crystal	symmetry	system	method	remark	result	expt.
TaTe₂Br₂	C2/m, no. 12	-	DFT-HSE06	-	calculated minimum vertical gap between the valence and conduction bands 0.64 eV; calculated fundamental gap including spin–orbit effects 0.48 eV; calculated lowest direct energy gap with spin–orbit effects 0.67 eV	-
SrVTeO₆	P3̄1c, no. 163	T = 300 K	DFT-r2SCAN	-	lattice contribution to the thermal conductivity parallel to a 3.9 W m⁻¹ K⁻¹; lattice thermal conductivity along [010] 3.9 W m⁻¹ K⁻¹; lattice thermal conductivity along [001] 2.6 W m⁻¹ K⁻¹	-
Ba₄In₆O₁₃	Iba2, no. 45	electrons as charge carriers	HSE06+SOC	-	thermopower at 300 K for a doping level of 1e+18 cm⁻³ -338 uV/K; thermopower at 300 K for a doping level of 1e+19 cm⁻³ -155 uV/K; thermopower at 300 K for a doping level of 1e+20 cm⁻³ -42 uV/K	-
Mg₃Ag₃AuZn₂	P6̄2m, no. 189	-	DFT-r2SCAN	-	N(E_F) with SOC 0.26 per eV per atom	-
Cu₂ZrSeS₂	C2/m, no. 12	-	r²SCAN+SOC	The undoped crystal's own electrons and holes change the coefficient by 10 μV/K or more up to 10¹⁸ per cm³ at 600 K and up to 10¹⁹ at 900 K, and the second set's often at heavier doping and lower temperature too. Those values hang on the gap, and on giving electrons and holes the same relaxation time. r2SCAN usually makes a gap too narrow. HSE06 gives these bands a gap of 1.23 eV	600 K conductivity-to-relaxation-time ratio (undoped) 0.0071 ×10¹⁸ per Ω m s; 900 K conductivity-to-relaxation-time ratio (undoped) 0.12 ×10¹⁸ per Ω m s	-
Ba2TiPoO6	Fm-3m	-	DFT-r2SCAN	-	average Ba Bader charge 1.59 e; average Ti Bader charge 2.33 e; average Po Bader charge 2.39 e; average O Bader charge -1.32 e	-
MgGeN2	I-42d	-	DFT-r2SCAN	-	Mg root mean square displacement (1D RMSD) at 0 K 0.049 Å; Ge root mean square displacement (1D RMSD) at 0 K 0.033 Å; N root mean square displacement (1D RMSD) at 0 K 0.050 Å	-
NaLiAlTi(PO₄)₃	C2, no. 5	-	DFT-r2SCAN	-	abs(C_Q) for Li 0.249 MHz; position of the highest-frequency peak in the lithium NQR spectrum 0.136 MHz; main component V_zz of the EFG tensor at Al -0.63 ×10²¹ V/m²; η_Q(Al) 0.73; abs(C_Q) for Al 2.22 MHz; position of the highest-frequency peak in the aluminum NQR spectrum 0.616 MHz	-
La₄SnPSe₂	P2/m, no. 10	-	r²SCAN+rVV10	-	formation enthalpy -1.83 eV atom⁻¹	-
La₄CuO₇	C2/m, no. 12	-	DFT-HSE06	-	largest absolute integrated magnetization in any Cu atomic sphere 0.64 Bohr magnetons	-
Rh5PdZn6	Cmmm	-	DFT-r2SCAN	-	real part ε_1 of the complex permittivity for 633 nm light -1.2; imaginary part of the dielectric constant at a wavelength of 633 nm 15	-
Cs2PuCl5	Pnma	-	r²SCAN+U	-	opposite-spin valence band edge below the VBM 1.80 eV; opposite-spin CBM relative to the overall CBM 1.62 eV	-
ordered Sr₀.₅Ca₀.₅SnO₃	Pmc2₁, no. 26	-	DFT-r2SCAN	-	energy above hull (E_hull) 11 meV atom⁻¹; cohesive energy per atom 5.22 eV atom⁻¹; density 5.96 g cm⁻³; ΔH_f (incl. SOC) -2.475 eV atom⁻¹	-
Ba₂CaAl₂P₄	C2/m, no. 12	P-site C, crystallographic site 4i, (x, y, z) = (0.21, 0, 0.17)	DD-RSH-CAM	-	acceptor ionization energy (0/-) 0.04 eV; (0/-) level's depth below the conduction band minimum 1.08 eV	-
Gd₂Ge₂O₇	P4₁2₁2, no. 92	-	DFT-r2SCAN	-	energy above hull (E_hull) 0.0 meV atom⁻¹; cohesive energy per atom 6.03 eV atom⁻¹; density 6.38 g cm⁻³	Gd2Ge2O7 (phase not stated): density 6.7 g/cm³
largely disordered Sc on amorphous ZrO2 with 7 O/nm² between them	-	-	DFT-r2SCAN	a learned potential made the glass	work function of the metal surface exposed by separating the interface 3.205 eV	-